Simulation summary

| Formula | Symmetry | System | Method | Result |
|---|---|---|---|---|
| MgZnNiTi3O9 | P3 | at 600 K | r2SCAN+U | third- to second-order force ratio F_3/F_2 in percent at classical thermal displacements 21; percent of heat-carrying phonon scattering due to four-phonon processes 13; coherences' conductivity κ_C as a percentage of total lattice thermal conductivity 34 |
| Y2CoPdO6 | #14 | at 300 K | r2SCAN+U | third- to second-order force ratio F_3/F_2 in percent at classical thermal displacements 15; percent of heat-carrying phonon scattering due to four-phonon processes 7; coherences' conductivity κ_C as a percentage of total lattice thermal conductivity 9 |
| La2ScCrS6 | #14 | at 300 K | r2SCAN | third- to second-order force ratio F_3/F_2 in percent at classical thermal displacements 17; percent of heat-carrying phonon scattering due to four-phonon processes 6; coherences' conductivity κ_C as a percentage of total lattice thermal conductivity 10 |
| CuAu-ordered In0.5Ga0.5P | #115 | at 600 K | r2SCAN | third- to second-order force ratio F_3/F_2 in percent at classical thermal displacements 22; percent of heat-carrying phonon scattering due to four-phonon processes 38; coherences' conductivity κ_C as a percentage of total lattice thermal conductivity 0.00 |
| BaHgO2 | #166 | at 600 K | r2SCAN | third- to second-order force ratio F_3/F_2 in percent at classical thermal displacements 29; percent of heat-carrying phonon scattering due to four-phonon processes 23; coherences' conductivity κ_C as a percentage of total lattice thermal conductivity 5 |
| Ca3FeRhO6 | #167 | at 300 K | r2SCAN+U | third- to second-order force ratio F_3/F_2 in percent at classical thermal displacements 15; percent of heat-carrying phonon scattering due to four-phonon processes 8; coherences' conductivity κ_C as a percentage of total lattice thermal conductivity 18 |
| Ca4Ta2O9 | #165 | at 600 K | r2SCAN | third- to second-order force ratio F_3/F_2 in percent at classical thermal displacements 22; percent of heat-carrying phonon scattering due to four-phonon processes 8; coherences' conductivity κ_C as a percentage of total lattice thermal conductivity 25 |
| SrCr2SnO6 | #146 | at 300 K | r2SCAN+U | third- to second-order force ratio F_3/F_2 in percent at classical thermal displacements 14; percent of heat-carrying phonon scattering due to four-phonon processes 4; coherences' conductivity κ_C as a percentage of total lattice thermal conductivity 2 |
| HoOF (holmium oxide fluoride) | #166 | at 300 K | r2SCAN | third- to second-order force ratio F_3/F_2 in percent at classical thermal displacements 15; percent of heat-carrying phonon scattering due to four-phonon processes 5; coherences' conductivity κ_C as a percentage of total lattice thermal conductivity 5 |
| Cs3Er2Br9 | R-3c | at 300 K | r2SCAN+rVV10 | third- to second-order force ratio F_3/F_2 in percent at classical thermal displacements 24; percent of heat-carrying phonon scattering due to four-phonon processes 19; coherences' conductivity κ_C as a percentage of total lattice thermal conductivity 34 |
| TiNb3O6 | #148 | at 300 K | r2SCAN+U | third- to second-order force ratio F_3/F_2 in percent at classical thermal displacements 13; percent of heat-carrying phonon scattering due to four-phonon processes 2; coherences' conductivity κ_C as a percentage of total lattice thermal conductivity 3 |
| YbBO3 | R-3c | at 300 K | r2SCAN | third- to second-order force ratio F_3/F_2 in percent at classical thermal displacements 14; percent of heat-carrying phonon scattering due to four-phonon processes 6; coherences' conductivity κ_C as a percentage of total lattice thermal conductivity 5 |
| YNbRh2Bi2 | #31 | at 300 K | r2SCAN | third- to second-order force ratio F_3/F_2 in percent at classical thermal displacements 15; percent of heat-carrying phonon scattering due to four-phonon processes 4; coherences' conductivity κ_C as a percentage of total lattice thermal conductivity 2 |
| δ-diyttrium trisulfide | - | at 300 K | r2SCAN | third- to second-order force ratio F_3/F_2 in percent at classical thermal displacements 17; percent of heat-carrying phonon scattering due to four-phonon processes 4; coherences' conductivity κ_C as a percentage of total lattice thermal conductivity 10 |
| RhAsS | #198 | at 600 K | r2SCAN | third- to second-order force ratio F_3/F_2 in percent at classical thermal displacements 16; percent of heat-carrying phonon scattering due to four-phonon processes 4; coherences' conductivity κ_C as a percentage of total lattice thermal conductivity 1 |
| BaZnOSe | P3m1 | at 300 K | r2SCAN | third- to second-order force ratio F_3/F_2 in percent at classical thermal displacements 23; percent of heat-carrying phonon scattering due to four-phonon processes 9; coherences' conductivity κ_C as a percentage of total lattice thermal conductivity 4 |
| β-moly disilicide | - | at 600 K | r2SCAN | third- to second-order force ratio F_3/F_2 in percent at classical thermal displacements 16; percent of heat-carrying phonon scattering due to four-phonon processes 7; coherences' conductivity κ_C as a percentage of total lattice thermal conductivity 4 |
| BiAl(BO3)2 | C2 | at 300 K | r2SCAN | third- to second-order force ratio F_3/F_2 in percent at classical thermal displacements 14 |
| MnZr(AsO4)2 | #119 | at 600 K | r2SCAN+U | third- to second-order force ratio F_3/F_2 in percent at classical thermal displacements 21; percent of heat-carrying phonon scattering due to four-phonon processes 14; coherences' conductivity κ_C as a percentage of total lattice thermal conductivity 18 |
| Ba2MnZrSe5 | Cmc21 | at 600 K | r2SCAN+rVV10 | third- to second-order force ratio F_3/F_2 in percent at classical thermal displacements 29; percent of heat-carrying phonon scattering due to four-phonon processes 16; coherences' conductivity κ_C as a percentage of total lattice thermal conductivity 31 |
| BaCo3O6 | C2/m | at 300 K | r2SCAN+U | third- to second-order force ratio F_3/F_2 in percent at classical thermal displacements 13; percent of heat-carrying phonon scattering due to four-phonon processes 4; coherences' conductivity κ_C as a percentage of total lattice thermal conductivity 2 |
| CaAu2O4 | #88 | at 600 K | r2SCAN | third- to second-order force ratio F_3/F_2 in percent at classical thermal displacements 20; percent of heat-carrying phonon scattering due to four-phonon processes 8; coherences' conductivity κ_C as a percentage of total lattice thermal conductivity 6 |
| GdZnPO | #166 | at 300 K | r2SCAN | third- to second-order force ratio F_3/F_2 in percent at classical thermal displacements 17; percent of heat-carrying phonon scattering due to four-phonon processes 7; coherences' conductivity κ_C as a percentage of total lattice thermal conductivity 2 |
| MgP2O6 (magnesium metaphosphate) | #15 | at 600 K | r2SCAN | third- to second-order force ratio F_3/F_2 in percent at classical thermal displacements 18; percent of heat-carrying phonon scattering due to four-phonon processes 33; coherences' conductivity κ_C as a percentage of total lattice thermal conductivity 51 |
| Y2WO6 | P42/mnm | at 600 K | r2SCAN | third- to second-order force ratio F_3/F_2 in percent at classical thermal displacements 21; percent of heat-carrying phonon scattering due to four-phonon processes 13; coherences' conductivity κ_C as a percentage of total lattice thermal conductivity 19 |
| ordered Mg0.4Cd0.2Zn0.4S | #119 | at 300 K | r2SCAN | third- to second-order force ratio F_3/F_2 in percent at classical thermal displacements 21; percent of heat-carrying phonon scattering due to four-phonon processes 12; coherences' conductivity κ_C as a percentage of total lattice thermal conductivity 2 |
| PbBAsO5 | P31 | at 300 K | r2SCAN | third- to second-order force ratio F_3/F_2 in percent at classical thermal displacements 14 |
| Mg2AlTaN4 | Pmn21 | at 600 K | r2SCAN | third- to second-order force ratio F_3/F_2 in percent at classical thermal displacements 20; percent of heat-carrying phonon scattering due to four-phonon processes 5; coherences' conductivity κ_C as a percentage of total lattice thermal conductivity 2 |
| chalcopyrite cadmium tin diarsenide | #122 | at 600 K | r2SCAN+rVV10 | third- to second-order force ratio F_3/F_2 in percent at classical thermal displacements 27; percent of heat-carrying phonon scattering due to four-phonon processes 33; coherences' conductivity κ_C as a percentage of total lattice thermal conductivity 4 |
| TiV2O4 | #227 | at 300 K | r2SCAN+U | third- to second-order force ratio F_3/F_2 in percent at classical thermal displacements 17; percent of heat-carrying phonon scattering due to four-phonon processes 6; coherences' conductivity κ_C as a percentage of total lattice thermal conductivity 2 |
| WMo3Te2S6 | P-6m2 | at 600 K | r2SCAN+rVV10 | third- to second-order force ratio F_3/F_2 in percent at classical thermal displacements 17; percent of heat-carrying phonon scattering due to four-phonon processes 8; coherences' conductivity κ_C as a percentage of total lattice thermal conductivity 0.00 |
| Sr3Mn2O6 | #167 | at 300 K | r2SCAN+U | third- to second-order force ratio F_3/F_2 in percent at classical thermal displacements 14; percent of heat-carrying phonon scattering due to four-phonon processes 4; coherences' conductivity κ_C as a percentage of total lattice thermal conductivity 8 |